With r2SCAN+rVV10, we obtain for RuEuB in P4/nmm an energy above the ground-state hull of 18 meV per atom, a crystal binding energy relative to isolated atoms of 5.48 eV atom⁻¹, a density of states at the Fermi level of 0.65 per eV per atom, a bare linear specific-heat coefficient γ_b of 4.56 mJ/(mol K²) and a mass density of 7.18 g/cm^3.
Calculations on Pd2SrSb in Pna2_1 with r²SCAN yield an energy above the ground-state hull of 0.0 meV per atom, a crystal binding energy relative to isolated atoms of 3.99 eV atom⁻¹, a density of states at the Fermi level of 0.25 per eV per atom, a bare linear specific-heat coefficient γ_b of 2.32 mJ/(mol K²), a mass density of 7.86 g/cm^3 and a spin-orbit-corrected formation energy per atom of -0.846 eV atom⁻¹.
Calculations on SmCsSiS4 in P2_12_12_1 with r2SCAN+rVV10 yield a phonon entropy S_ph(50 K) of 35.0 J/(mol K), a phonon entropy S_ph(100 K) of 86.1 J/(mol K), a phonon entropy S_ph(200 K) of 168.0 J/(mol K), a phonon entropy S_ph(298 K) of 226.8 J/(mol K), a phonon entropy S_ph(600 K) of 340.9 J/(mol K) and a phonon entropy S_ph(1000 K) of 427.7 J/(mol K).
With r²SCAN, we obtain for Pt3YCa2 in Cmmm an energy above the ground-state hull of 24 meV per atom, a crystal binding energy relative to isolated atoms of 5.30 eV atom⁻¹, a density of states at the Fermi level of 0.38 per eV per atom, a bare linear specific-heat coefficient γ_b of 5.28 mJ/(mol K²), a mass density of 9.95 g/cm^3 and a spin-orbit-corrected formation energy per atom of -1.022 eV atom⁻¹.
With r²SCAN, we obtain for PdRu2Zr3 in P4/mmm an energy above the ground-state hull of 43 meV per atom, a crystal binding energy relative to isolated atoms of 6.29 eV atom⁻¹, a density of states at the Fermi level of 0.73 per eV per atom, a bare linear specific-heat coefficient γ_b of 10.32 mJ/(mol K²) and a mass density of 9.08 g/cm^3.
With r²SCAN, we obtain for RbCaH3 in Pm-3m a heat capacity C_v at 50 K of 25.5 J/(mol K), a heat capacity C_v at 100 K of 44.0 J/(mol K), a heat capacity C_v at 200 K of 67.5 J/(mol K), a heat capacity C_v at 298 K of 83.0 J/(mol K), a heat capacity C_v at 600 K of 107.0 J/(mol K) and a heat capacity C_v at 1000 K of 117.0 J/(mol K).
Calculations on CoTh2B10 in Pbam with r²SCAN yield an energy above the ground-state hull of 0.0 meV per atom, a crystal binding energy relative to isolated atoms of 6.68 eV atom⁻¹, a density of states at the Fermi level of 0.18 per eV per atom, a bare linear specific-heat coefficient γ_b of 5.6 mJ/(mol K²), a mass density of 7.98 g/cm^3 and a spin-orbit-corrected formation energy per atom of -0.639 eV atom⁻¹.
Calculations on Sc2OSe2 in C2/m with r²SCAN yield a heat capacity C_v at 50 K of 27.0 J/(mol K), a heat capacity C_v at 100 K of 65.0 J/(mol K), a heat capacity C_v at 200 K of 98.0 J/(mol K), a heat capacity C_v at 298 K of 110.5 J/(mol K), a heat capacity C_v at 600 K of 120.5 J/(mol K) and a heat capacity C_v at 1000 K of 123.0 J/(mol K).
With r²SCAN, we obtain for InMgLa2 in Fm-3m an energy above the ground-state hull of 11 meV per atom, a crystal binding energy relative to isolated atoms of 3.41 eV atom⁻¹, a density of states at the Fermi level of 0.85 per eV per atom, a bare linear specific-heat coefficient γ_b of 8.04 mJ/(mol K²) and a mass density of 5.56 g/cm^3.
Calculations on Ni3Mg2Si in R-3m (-1% uniaxial strain along [0001]) with PBEsol+DMFT yield a Sommerfeld coefficient γ of 6.414 mJ/(mol K²).
With r²SCAN, we obtain for Ir2NdGe2 in P4/nmm (remark: 4f levels left out) an energy above the ground-state hull of 0.0 meV per atom, a density of states at the Fermi level of 0.49 per eV per atom, a bare linear specific-heat coefficient γ_b of 5.80 mJ/(mol K²), a mass density of 12.25 g/cm^3 and a spin-orbit-corrected formation energy per atom of -0.850 eV atom⁻¹.
Calculations on GaZn2Rh in P6_3/mmc with PBEsol+DMFT yield a Sommerfeld coefficient γ of 4.296 mJ/(mol K²).
With r2SCAN+rVV10, we obtain for Tb5Sb3 in P6_3/mcm an energy above the ground-state hull of 0.0 meV per atom, a density of states at the Fermi level of 0.68 per eV per atom, a bare linear specific-heat coefficient γ_b of 12.88 mJ/(mol K²), a mass density of 8.82 g/cm^3, a net magnetic moment excluding 4f moments of 0.00 μB per formula unit and a spin-orbit-corrected formation energy per atom of -1.133 eV atom⁻¹.
Calculations on Cu15Pd2Ba2 in R-3m with r²SCAN yield an energy above the ground-state hull of 100 meV per atom, a crystal binding energy relative to isolated atoms of 3.74 eV atom⁻¹, a density of states at the Fermi level of 0.30 per eV per atom, a bare linear specific-heat coefficient γ_b of 13.5 mJ/(mol K²) and a mass density of 8.41 g/cm^3.
Calculations on Co5MoSi4 in P4/mmm with PBEsol+DMFT yield a Sommerfeld coefficient γ of 39.23 mJ/(mol K²).
With PBEsol+DMFT, we obtain for A15 Cr3Pt in Pm-3n a Sommerfeld coefficient γ of 22.984 mJ/(mol K²).